monoclinic B2FeNi (P21/m, no. 11); PBEsol; unit cell volume (Z = 2): 61.53 Å³; volume per atom: 7.692 Å³